First-principles data

| crystal | symmetry | case | functional | Debye temperature from elastic constants [K] |
|---|---|---|---|---|
| Hf4Os2Al3In3 | P-6m2 | 1 + 1 superlattice | PBEsol | 334.0 |
| SnSiC | Imm2, #44 | - | PET-OMat-S (machine-learned potential) | 394.9 |
| LaCuSb | P63/mmc, #194 | - | PBEsol | 288.9 |
| KInO2 | Pna21, #33 | - | PBEsol | 257.9 |